Simulation summary

Formula; Symmetry; Method; Result
BaZnO2 (barium zincate); P3121; hybrid DFT (HSE06); cell volume (Z = 3) 201.9 Å³
Pb4CuSe4Br; P3m1; HSEsol; "cell volume 273.2 Å³; number of atoms in the cell 10"
Ba2TiSnO6; Fm-3m; rigid-ion Morse (force field); "cell volume (Z = 4) 536.0 Å³; volume per atom 13.40 Å³"
ZnSnS2; R-3m; DFT (PBEsol); "cell volume (hexagonal axes) 235.1 Å³; number of formula units Z 3; volume per atom 19.60 Å³"
TaNb3V4Al4; Pmm2; DFT (r2SCAN); "cell volume 186.2 Å³; number of formula units Z 1"
MgLaAlO4; Aem2; SevenNet-l3i5+D3(BJ) (machine-learned potential); "cell volume 362.5 Å³; number of atoms in the cell 28"
MgHg7S2Te6; Pm; DFT (r2SCAN); "cell volume 531.6 Å³; number of formula units Z 1; volume per atom 33.22 Å³"
Cd4O2TeSe; I-4; MACE-MPA-0 (machine-learned potential); "cell volume 374.4 Å³; number of atoms in the cell 16"